Sr2BaAs2 [P-3m1] by WC (remark: doubtful: the cell and its end members may not have kept one structure) -> alloy formation enthalpy from the P-3m1 parent compounds Sr3As2 and Ba3As2 -25.44 meV per atom